First-principles data

TaMo2Ni (R-3m) was studied in HSE06, where its electronic density of states near the Fermi level (within about 0.2 eV) equals 0.626 states/eV per atom and its average vF equals 4.928 10⁵ m/s.

Within PBEsol, substitutional Bi on the Te site (site 1 of 2) in Be4SeTe3 (P-4m2) (1-in-24 replacement) (remark: doubtful) is found to have a substitutional energy of 2.4 eV.